{"formula": "As1 Ga3 In1 P1 Sb2", "sg": "Pm", "xc": "r2SCAN+SOC", "conventional cell volume [Å³]": 210.9, "number of formula units Z": 1}
{"formula": "berlinite (AlPO4)", "sg": "P3121", "xc": "r2SCAN meta-GGA", "unit cell volume [Å³]": 232.7, "number of atoms in the cell": 18, "volume per atom [Å³]": 12.93}